Calculated properties

YCu3Pd4O12 (space group Im-3, no. 204) by r2SCAN -> site moments (Cu) 0.57 μB, site moments (Pd) 0.13 μB, site moments (O) 0.08 μB
YAm6O12 (space group R-3, no. 148) by r2SCAN -> site moments (Am) 5.04 μB
CrMn3Pt12 (space group P4/mmm, no. 123) by r2SCAN -> site moments (Cr) 2.97 μB
Mo2Co6P3 (space group Pmmn, no. 59) by r2SCAN -> site moments (Mo) 0.10 μB
MoPd12Ga3 (space group P4/mmm, no. 123) by r2SCAN -> site moments (Mo) 0.49 μB
AmMoO5 (space group P21/c, no. 14) by r2SCAN -> site moments (Am) 4.58 μB
Hf6Co5Pt (space group Cmmm) by r2SCAN -> site moments (Pt) 0.15 μB
KBa2PuO6 (space group P21/c, no. 14) by r2SCAN -> site moments (Pu) 1.17 μB
BaRhAsF (space group P4/nmm) by r2SCAN -> site moments (Rh) 0.32 μB
FeNiAl12 (space group Amm2, no. 38) by r2SCAN -> site moments (Fe) 0.14 μB
Sc6CoP2 (space group P-62m, no. 189) by r2SCAN -> site moments (Co) 0.84 μB
CrRhAl5 (space group P4/mmm, no. 123) by r2SCAN -> site moments (Cr) 3.19 μB, site moments (Rh) 0.07 μB
Sc3Zr3FeSb2 (space group P-62m, no. 189) by r2SCAN -> site moments (Sc) 0.15 μB, site moments (Fe) 2.22 μB
FeCo2Ni9 (space group P4/mmm, no. 123) by r2SCAN -> site moments (Fe) 3.16 μB, site moments (Co) 2.05 μB
CdNpTiO6 (space group P-31c, no. 163) by r2SCAN -> site moments (Np) 1.01 μB, site moments (O) -0.04 μB
SrPdCr2O8 (space group P-3, no. 147) by r2SCAN -> site moments (Pd) 1.17 μB, site moments (Cr) 0.11 μB
CsPu2Cl6 (space group C2/m, no. 12) by r²SCAN+rVV10 -> site moments (Pu) 5.09 μB
Y12Fe6Zn (space group Im-3, no. 204) by r2SCAN -> site moments (Y) -0.15 μB, site moments (Fe) 2.26 μB
BaCaPdGa (space group R3m) by r²SCAN+rVV10 -> site moments (Pd) 0.07 μB, site moments (Ga) 0.05 μB
Zr6PdGa (space group Pm-3) by r2SCAN -> site moments (Zr) 0.03 μB
UP2S6 (space group P42/m) by r²SCAN+rVV10 -> site moments (U) 1.94 μB
Hf2FePt (space group P4/mmm, no. 123) by r2SCAN -> site moments (Hf) -0.20 μB, site moments (Fe) 1.80 μB, site moments (Pt) 0.06 μB
TaPd5Al2 (space group I4/mmm, no. 139) by r2SCAN -> site moments (Ta) 0.10 μB
BaY2In2 (space group P4/mbm, no. 127) by r2SCAN -> site moments (Y) 0.15 μB